According to DFT-r2SCAN, Bi₂Ti (Fddd) (remark: metallic, and in good metals electrons carry most of the heat) has a bulk-to-shear modulus ratio of 2.03, a longitudinal wave velocity of 3.50 km s⁻¹, a transverse wave speed c_T of 1.91 km s⁻¹, an average sound velocity of 2.13 km s⁻¹, a Debye temperature θ_D of 219 K and a lower limit of lattice thermal conductivity of 0.49 W/mK.